DFT results

RhPdBi6 in C2/m | r2SCAN+rVV10 | plasma frequency ωp 2.57 eV | root-mean-square Fermi velocity 4.26 ×10⁵ m/s | figure of merit ρ0λ 33.7 ×10⁻¹⁶ Ω m² | plasma frequency along the direction where it is lowest 2.45 eV | largest intraband plasma frequency 2.66 eV | resistivity scaling figure of merit ρλ for the best axis 32.0 ×10⁻¹⁶ Ω m²
K4Ru(NO2)6 in R-3, holes | r2SCAN + spin-orbit coupling (remark: The holes are so heavy that they may hop rather than move in bands, which the calculation assumes) | absolute Seebeck coefficient S(T = 900 K) at doping level N = 1e+18 cm⁻³ 881 μV/K | absolute Seebeck coefficient S(T = 900 K) at doping level N = 1e+19 cm⁻³ 683 μV/K | absolute Seebeck coefficient S(T = 900 K) at doping level N = 1e+20 cm⁻³ 485 μV/K | absolute Seebeck coefficient S(T = 900 K) at doping level N = 1e+21 cm⁻³ 297 μV/K
AgTaO(SeO3)2 in Cmcm, conduction electrons | HSE06 + spin-orbit coupling | peak relaxation-time-normalized power factor at 300 K 13 ×10¹⁰ W/(m K² s) | peak relaxation-time-normalized power factor at 600 K 22 ×10¹⁰ W/(m K² s) | peak relaxation-time-normalized power factor at 900 K 33 ×10¹⁰ W/(m K² s)
ScOF in P21/c, at 600 K | r²SCAN | third-order anharmonic force in classically sampled thermal configurations as a percent of the harmonic force 22 | percentage share of four-phonon interactions in the scattering of heat-conducting phonons 12 | wave-like tunneling share of κL in percent 23
ordered In0.5Ga0.5S in I4/mcm, holes | r2SCAN + spin-orbit coupling (remark: The undoped crystal's own electrons and holes change the coefficient by 10 μV/K or more up to 10²⁰ per cm³ at 300 K, up to 10²⁰ at 600 K and up to 10²⁰ at 900 K, and the second set's often at heavier doping and lower temperature too. Those values, of which some even have their sign reversed, hang on the overlap, and on giving electrons and holes the same relaxation time. r2SCAN can close a real gap. HSE06 gives these bands no gap) | absolute Seebeck coefficient S(T = 600 K) at doping level N = 1e+18 cm⁻³ 1 μV/K | absolute Seebeck coefficient S(T = 600 K) at doping level N = 1e+19 cm⁻³ 9 μV/K | absolute Seebeck coefficient S(T = 600 K) at doping level N = 1e+20 cm⁻³ 70 μV/K | absolute Seebeck coefficient S(T = 600 K) at doping level N = 1e+21 cm⁻³ 84 μV/K
HfPN3 in C2/c, 300 K | r²SCAN | a-axis lattice thermal conductivity of a single 100 nm grain 3.8 W/(m K) | b-axis lattice thermal conductivity of a single 100 nm grain 3.5 W/(m K) | c-axis lattice thermal conductivity of a single 100 nm grain 8.1 W/(m K)
CuGaF6 in R-3 | r²SCAN | electric field gradient Vzz at Cu 0.05 ×10²¹ V/m² | quadrupole asymmetry parameter for copper 0.00 | Cu quadrupolar coupling constant CQ (absolute value) 0.264 MHz | highest-frequency Cu NQR line 0.132 MHz | electric field gradient Vzz at Ga -0.44 ×10²¹ V/m² | quadrupole asymmetry parameter for gallium 0.00
WCoGe2Si2 in P4/mmm, neutral W-on-Ge antisite, 24-atom cell, from the pure elements | GGA-PBEsol | defect formation energy 1.29 eV